DFT results

r2SCAN gives orthorhombic Zr$_{2}$Al$_{3}$ (Fdd2, No. 43) a closest Al–Al contact distance of 2.64 Å and a NN Zr–Al separation of 2.88 Å. r2SCAN+U gives rhombohedral CoBO$_{3}$ (R$\bar{3}$c, No. 167) an electron DOS effective mass of 4.4 m_e, an effective density of states for electrons at T = 300 K of 2.3e+20 cm⁻³, an energy of the next conduction band above the lowest one of 0.53 eV, a hole eff. mass of 1.9 m_e, a valence-band density-of-states effective mass of 6.5 m_e and an effective valence band density of states (300 K) of 4.2e+20 cm⁻³. HSE06 predicts that SnSe (R-3m) has a theoretical energy band gap of 0.2 eV. When SnSe (Pnma) is measured, the band gap is 0.9 eV (approximate). r2SCAN gives tetragonal PdPt$_{9}$Al$_{2}$ (P4/mmm, No. 123) a ρλ figure of merit along the worst transport axis of 13.5 ×10⁻¹⁶ Ω m².